First-principles data

When Sr4OSe3 in Pmmm is calculated with PBEsol, the volume of the unit cell is 213.0 Å³, the number of formula units Z is 1 and the volume per atom is 26.63 Å³.